B2Se6Sr3 (C2/c, #15) by r2SCAN+rVV10 shifted to the HSE06 gap => refractive index in the long-wavelength limit 2.24, optical permittivity ε_opt 5.03, 589 nm refractive index 2.35, long-wavelength birefringence 0.235, birefringence at 589 nm 0.276, energy at which direct absorption first reaches 1 per micrometre 3.52 eV
Tl2ThI4Br2 (C2/m) by r2SCAN shifted to the HSE06 gap + spin-orbit coupling => refractive index in the long-wavelength limit 2.17, optical permittivity ε_opt 4.71, 589 nm refractive index 2.29, long-wavelength birefringence 0.073, birefringence at 589 nm 0.091, Abbe number 13